AlO6SbSn (#163), Nb(Sn) defect
functional: DD-RSH-CAM
remark: further charges may be stable
(+/0) CTL above the VBM: 3.99 eV

Al2N5Sc2Y (#160)
functional: PET-OMat-S+D3(BJ) (machine-learned potential)
min. optical phonon freq. at Γ (imag. as negative): 113.0 1/cm